Simulation summary

Formula	Symmetry	Functional	Electron mass (normal to the ab plane) [m_e]	Electron mass (along a) [m_e]	Electron mass (along b) [m_e]
monoclinic strontium palladium titanium oxide (Sr2PdTiO6)	P2_1/c	DFT (r2SCAN)	0.31	0.51	0.52